First-principles data

amorphous HfSiO4, Sn on Si's site, mean over sites / HSE06 (remark: this method failed its lab check; a learned potential made the glass) / transition level ε(−2/0) measured from the VBM 3.76 eV / transition level ε(−2/0) measured down from the CBM 2.18 eV
NaZnPO4 (P21/c), interstitial O / r²SCAN with HSE06 band edges / transition level ε(0/+1) measured from the VBM 0.81 eV / transition level ε(0/+1) measured down from the CBM 5.06 eV / transition level ε(−2/−1) measured from the VBM 4.31 eV / transition level ε(−2/−1) measured down from the CBM 1.56 eV
SrCa3Te4 (Cmmm), N incorporated on the Te sublattice (NTe), Wyckoff position 4i (0, 0.25, 0) / r²SCAN+rVV10 with HSE06 band edges / transition level ε(0/+1) measured from the VBM 0.30 eV / transition level ε(0/+1) measured down from the CBM 2.02 eV / transition level ε(−1/0) measured from the VBM 0.46 eV / transition level ε(−1/0) measured down from the CBM 1.85 eV
Ga4AsP3 (P-43m), Ga vacancy / r²SCAN with HSE06 band edges (remark: further charges may be stable) / transition level ε(+1/+3) measured from the VBM 0.26 eV / transition level ε(+1/+3) measured down from the CBM 1.68 eV / transition level ε(−2/+1) measured from the VBM 0.77 eV / transition level ε(−2/+1) measured down from the CBM 1.17 eV / transition level ε(−3/−2) measured from the VBM 1.07 eV / transition level ε(−3/−2) measured down from the CBM 0.87 eV
Li7NbO6 (R3), O vacancy (VO) / DD-RSH-CAM (remark: The perfect crystal gains by a distortion that a defect or a carrier set off in another calculation, so it is probably unstable at 0 K, and these numbers are for the undistorted form) / transition level ε(+1/+2) measured from the VBM 4.63 eV / transition level ε(+1/+2) measured down from the CBM 2.64 eV / transition level ε(0/+1) measured from the VBM 5.36 eV / transition level ε(0/+1) measured down from the CBM 1.91 eV / transition level ε(−1/0) measured from the VBM 5.70 eV / transition level ε(−1/0) measured down from the CBM 1.57 eV
bixbyite In2O3 (Ia-3), Ca incorporated on the In sublattice (CaIn) / HSE06 / transition level ε(−1/0) measured from the VBM 0.61 eV / transition level ε(−1/0) measured down from the CBM 1.99 eV
α-quartz GeO2, Y-H pair (Y_Ge–H_i) / HSE06 / transition level ε(0/+1) measured from the VBM 1.26 eV / transition level ε(0/+1) measured down from the CBM 4.21 eV
Si, C-P pair (CSi–PSi) / HSE06 / transition level ε(0/+1) measured from the VBM 0.63 eV / transition level ε(0/+1) measured down from the CBM 0.51 eV / transition level ε(−1/0) measured from the VBM 0.86 eV / transition level ε(−1/0) measured down from the CBM 0.28 eV